{"compound": "intermetallic Mo3Ni", "space_group": "Pm-3m, cubic", "method": "GGA-PBEsol", "volume of the conventional unit cell (4 atoms) [Å³]": 56.21}
{"compound": "MoTeSe", "space_group": "P63mc, hexagonal", "method": "r2SCAN+rVV10", "volume of the conventional unit cell (6 atoms) [Å³]": 137.8, "volume per atom [Å³]": 22.97}
{"compound": "TiIn12N2 (titanium indium nitride)", "space_group": "P-3m1, trigonal", "method": "r2SCAN+rVV10", "volume of the conventional unit cell (15 atoms) [Å³]": 331.6, "volume per atom [Å³]": 22.11}
{"compound": "Sc9Rh12Hg5", "space_group": "Cmmm", "method": "r²SCAN", "volume of the conventional unit cell [Å³]": 889.7, "number of formula units Z": 2}
{"compound": "bcc La", "method": "LAK", "volume of the conventional unit cell (2 atoms) [Å³]": 86.11}
{"compound": "Be3P2 (beryllium phosphide)", "space_group": "I41/acd, tetragonal", "method": "r²SCAN", "volume of the conventional unit cell (Z = 32) [Å³]": 2114}
{"compound": "Hf3Nb3C2N4", "space_group": "C2/m", "method": "GGA-PBEsol", "volume of the conventional unit cell (Z = 2) [Å³]": 267.1}
{"compound": "SrGa2O4 (strontium gallium oxide)", "space_group": "P21, monoclinic", "method": "HSE", "volume of the conventional unit cell (Z = 4) [Å³]": 410.2}